r2SCAN+rVV10 predicts that AuBaSb<sub>3</sub> in P2<sub>1</sub>/m has a volume-specific absorption cross-section σ<sub>abs</sub>/V of a small sphere in H₂O (400–700 nm) of 13 μm²/μm³ and a volume-specific absorption cross-section σ<sub>abs</sub>/V of a small sphere in H₂O (700–1350 nm) of 4.0 μm²/μm³.

r2SCAN predicts that AgPd<sub>2</sub>Cr in P4/mmm has a volume-specific absorption cross-section σ<sub>abs</sub>/V of a small sphere in H₂O (400–700 nm) of 21 μm²/μm³ and a volume-specific absorption cross-section σ<sub>abs</sub>/V of a small sphere in H₂O (700–1350 nm) of 5.4 μm²/μm³.

r2SCAN predicts that Ir<sub>7</sub>La<sub>4</sub>Ge<sub>6</sub> in Im-3m has a volume-specific absorption cross-section σ<sub>abs</sub>/V of a small sphere in H₂O (400–700 nm) of 9.3 μm²/μm³ and a volume-specific absorption cross-section σ<sub>abs</sub>/V of a small sphere in H₂O (700–1350 nm) of 3.3 μm²/μm³.

r2SCAN predicts that body-centered cubic Nd has a volume-specific absorption cross-section σ<sub>abs</sub>/V of a small sphere in H₂O (400–700 nm) of 21 μm²/μm³ and a volume-specific absorption cross-section σ<sub>abs</sub>/V of a small sphere in H₂O (700–1350 nm) of 5.9 μm²/μm³.

r2SCAN gives MoSi2-type AlAu<sub>2</sub> a volume-specific absorption cross-section σ<sub>abs</sub>/V of a small sphere in H₂O (400–700 nm) of 15 μm²/μm³ and a volume-specific absorption cross-section σ<sub>abs</sub>/V of a small sphere in H₂O (700–1350 nm) of 4.5 μm²/μm³.

r2SCAN predicts that Sc<sub>6</sub>As<sub>2</sub>P<sub>3</sub>S in C2/m has a volume-specific absorption cross-section σ<sub>abs</sub>/V of a small sphere in H₂O (400–700 nm) of 12 μm²/μm³ and a volume-specific absorption cross-section σ<sub>abs</sub>/V of a small sphere in H₂O (700–1350 nm) of 5.3 μm²/μm³.

r2SCAN gives In<sub>4</sub>AuPd in P4/mmm a volume-specific absorption cross-section σ<sub>abs</sub>/V of a small sphere in H₂O (400–700 nm) of 13 μm²/μm³ and a volume-specific absorption cross-section σ<sub>abs</sub>/V of a small sphere in H₂O (700–1350 nm) of 3.6 μm²/μm³.

r2SCAN predicts that Ca2Pd3Si5 in Ibam has a volume-specific absorption cross-section σ<sub>abs</sub>/V of a small sphere in H₂O (400–700 nm) of 21 μm²/μm³ and a volume-specific absorption cross-section σ<sub>abs</sub>/V of a small sphere in H₂O (700–1350 nm) of 6.1 μm²/μm³.

r2SCAN+rVV10 gives La2IrS in R-3m a volume-specific absorption cross-section σ<sub>abs</sub>/V of a small sphere in H₂O (400–700 nm) of 9.4 μm²/μm³ and a volume-specific absorption cross-section σ<sub>abs</sub>/V of a small sphere in H₂O (700–1350 nm) of 8.7 μm²/μm³.

r2SCAN predicts that AgPd<sub>2</sub>Mg<sub>3</sub>Y<sub>3</sub> in P-62m has a volume-specific absorption cross-section σ<sub>abs</sub>/V of a small sphere in H₂O (400–700 nm) of 24 μm²/μm³ and a volume-specific absorption cross-section σ<sub>abs</sub>/V of a small sphere in H₂O (700–1350 nm) of 5.7 μm²/μm³.

r2SCAN gives Ga<sub>4</sub>ZnNi<sub>3</sub>La<sub>2</sub> in P-4m2 a volume-specific absorption cross-section σ<sub>abs</sub>/V of a small sphere in H₂O (400–700 nm) of 21 μm²/μm³ and a volume-specific absorption cross-section σ<sub>abs</sub>/V of a small sphere in H₂O (700–1350 nm) of 5.5 μm²/μm³.

r2SCAN predicts that Pt<sub>3</sub>La<sub>4</sub>Si in Pmm2 has a volume-specific absorption cross-section σ<sub>abs</sub>/V of a small sphere in H₂O (400–700 nm) of 17 μm²/μm³ and a volume-specific absorption cross-section σ<sub>abs</sub>/V of a small sphere in H₂O (700–1350 nm) of 6.2 μm²/μm³.

r2SCAN+rVV10 predicts that PtLaSb in P6<sub>3</sub>/mmc has a volume-specific absorption cross-section σ<sub>abs</sub>/V of a small sphere in H₂O (400–700 nm) of 13 μm²/μm³ and a volume-specific absorption cross-section σ<sub>abs</sub>/V of a small sphere in H₂O (700–1350 nm) of 5.1 μm²/μm³.

r2SCAN gives Sn<sub>2</sub>InAg<sub>8</sub> in C2/m a volume-specific absorption cross-section σ<sub>abs</sub>/V of a small sphere in H₂O (400–700 nm) of 17 μm²/μm³ and a volume-specific absorption cross-section σ<sub>abs</sub>/V of a small sphere in H₂O (700–1350 nm) of 3.6 μm²/μm³.

r2SCAN predicts that PtPdCaGe<sub>2</sub> in P4/nmm has a volume-specific absorption cross-section σ<sub>abs</sub>/V of a small sphere in H₂O (400–700 nm) of 32 μm²/μm³ and a volume-specific absorption cross-section σ<sub>abs</sub>/V of a small sphere in H₂O (700–1350 nm) of 4.2 μm²/μm³.

r2SCAN predicts that Zr2Rh5Ir in Pbam has a volume-specific absorption cross-section σ<sub>abs</sub>/V of a small sphere in H₂O (400–700 nm) of 11 μm²/μm³ and a volume-specific absorption cross-section σ<sub>abs</sub>/V of a small sphere in H₂O (700–1350 nm) of 3.4 μm²/μm³.

r2SCAN gives VMn2Rh in P4/mmm a volume-specific absorption cross-section σ<sub>abs</sub>/V of a small sphere in H₂O (400–700 nm) of 9.8 μm²/μm³ and a volume-specific absorption cross-section σ<sub>abs</sub>/V of a small sphere in H₂O (700–1350 nm) of 5.6 μm²/μm³.

r2SCAN gives Sc4ON3 in Pm-3m a volume-specific absorption cross-section σ<sub>abs</sub>/V of a small sphere in H₂O (400–700 nm) of 5.3 μm²/μm³ and a volume-specific absorption cross-section σ<sub>abs</sub>/V of a small sphere in H₂O (700–1350 nm) of 35 μm²/μm³.

r2SCAN predicts that In<sub>4</sub>ZnSr<sub>5</sub> in P4/mmm has a volume-specific absorption cross-section σ<sub>abs</sub>/V of a small sphere in H₂O (400–700 nm) of 30 μm²/μm³ and a volume-specific absorption cross-section σ<sub>abs</sub>/V of a small sphere in H₂O (700–1350 nm) of 7.0 μm²/μm³.

r2SCAN gives Y9Mg5Ni4 in P4/mmm a volume-specific absorption cross-section σ<sub>abs</sub>/V of a small sphere in H₂O (400–700 nm) of 20 μm²/μm³ and a volume-specific absorption cross-section σ<sub>abs</sub>/V of a small sphere in H₂O (700–1350 nm) of 6.8 μm²/μm³.

r2SCAN predicts that Al<sub>3</sub>Fe<sub>4</sub>Si in P4/mmm has a volume-specific absorption cross-section σ<sub>abs</sub>/V of a small sphere in H₂O (400–700 nm) of 16 μm²/μm³ and a volume-specific absorption cross-section σ<sub>abs</sub>/V of a small sphere in H₂O (700–1350 nm) of 6.7 μm²/μm³.

r2SCAN+rVV10 gives SiSe in C2 a volume-specific absorption cross-section σ<sub>abs</sub>/V of a small sphere in H₂O (400–700 nm) of 3.2 μm²/μm³ and a volume-specific absorption cross-section σ<sub>abs</sub>/V of a small sphere in H₂O (700–1350 nm) of 1.4 μm²/μm³.

r2SCAN gives In<sub>2</sub>Au<sub>3</sub>Pt in C2/m a volume-specific absorption cross-section σ<sub>abs</sub>/V of a small sphere in H₂O (400–700 nm) of 21 μm²/μm³ and a volume-specific absorption cross-section σ<sub>abs</sub>/V of a small sphere in H₂O (700–1350 nm) of 2.6 μm²/μm³.

r2SCAN gives Mo<sub>3</sub>W in P4/mmm a volume-specific absorption cross-section σ<sub>abs</sub>/V of a small sphere in H₂O (400–700 nm) of 9.1 μm²/μm³ and a volume-specific absorption cross-section σ<sub>abs</sub>/V of a small sphere in H₂O (700–1350 nm) of 4.8 μm²/μm³.